DFT results

1. AuNi₃Fe₂ [P4/mmm]: MS-PBEl (remark: doubtful: it includes the strain energy of another functional's geometry) E_f 0.0 eV/atom
2. Pt₄Pd₄Mg [I4/mmm]: r²SCAN E_f -0.3 eV/atom
3. VSrSbO₆ [Cm]: GGA-PBEsol E_f -2.2 eV/atom
4. IrCo₄Fe₃ [P4/mmm]: r²SCAN E_f -0.1 eV/atom